GFN1-xTB (tight binding) gives Si2GeSn [P3m1] a cell volume (4 atoms) of 100.3 Å³.
r²SCAN predicts that PtCu2Au5 [Pbam] has a cell volume of 253.0 Å³ and a number of formula units Z of 2.